Q: What does r2SCAN give for a neutral As monovacancy in trigonal CaAs$_2$O$_6$ (No. 162) (As-rich)?
A: The formation energy is 9.97 eV.

Q: What does r2SCAN give for Mn3Pt12Ag (P4/mmm)?
A: The states at the Fermi level per eV per atom of its element (Mn 3d) is 0.23, the states at the Fermi level per eV per atom of its element (Pt 5d) is 0.82 and the states at the Fermi level per eV per atom of its element (Ag 4d) is 0.15.

Q: What does r2SCAN give for Pt2CuIn4 (R-3m)?
A: The resistivity times mean free path along worst axis is 13.0 ×10⁻¹⁶ Ω m².

Task: estimate the r2SCAN result for triclinic Ag$_3$PuCl$_2$F$_6$ (No. 2).
Answer: sizes of spin moments (with spin-orbit coupling, Pu) 3.21 μB

Q: What does r2SCAN give for KNO2 (Cm)?
A: The largest longitudinal e is 0.18 C/m², the largest thickness coupling k2 is 4.5 % and the largest clamped film e31f is 0.29 C/m².

Task: estimate the TM result for trigonal BeZn$_2$Te$_3$ (No. 156) (at 0.5 GPa) (remark: doubtful: the cell isn't fully relaxed).
Answer: volume 25.6 Å³ per atom

Q: What does r2SCAN+rVV10 with HSE06 band edges give for BaTiO$_3$(110) (P4mm) deposited on Se(10$\bar{1}$0) (P3$_1$21)?
A: The valence offset (film less substrate) is -1.47 eV and the conduction offset (film less substrate) is 0.24 eV.

Q: What does r2SCAN+U give for monoclinic BaSr$_2$Y$_2$Cu$_2$PtO$_{10}$ (No. 8)?
A: The magnetic moment is 0.00 μB per atom.